Calculated properties

According to r2SCAN meta-GGA, Ti5Ag3Ga2 (No. 156) has a net spin moment of 0.12 μB/atom.
At the r2SCAN with HSE06 band edges level, lithium substituting for zinc in HgZn2S3 (No. 43) (8a site, fractional coordinates 0, 0, 0.5, growth limit where the defect forms most readily) shows an energy of defect formation with the Fermi level at the gap centre of 0.06 eV.
At the r2SCAN meta-GGA level, TlV2O6 (No. 12) shows a plasma energy of 1.04 eV, a Fermi velocity v_F (rms) of 1.30 ×10⁵ m/s, a bulk resistivity × electron mean free path of 60.2 ×10⁻¹⁶ Ω m², a minimum plasma frequency of 0.44 eV, a Drude plasma energy (maximum over directions) of 1.58 eV and a ρ_0λ along the best axis of 26.5 ×10⁻¹⁶ Ω m².
According to HSE06 hybrid DFT, Nb3AlC (No. 221) has a N(E) within ~0.2 eV of E_F of 0.913 states/eV per atom.